Computed values

## rhombohedral Ti3Cr4C7 in R-3m
GGA-PBEsol results
ρ_calc: 5.86 g/cm³
energy relative to the most stable decomposition products: 70 meV atom⁻¹
DOS at EF: 0.39 per eV per atom

## hexagonal Ir2Te in P63/mmc
r²SCAN results
ρ_calc: 15.23 g/cm³
average nearest-neighbor distance ⟨dNN⟩: 2.667 angstrom
lattice parameter a: 4.035 angstrom
unit-cell parameter c: 7.922 angstrom
average distance from the Ir site to its 7 nearest neighbors: 2.674 angstrom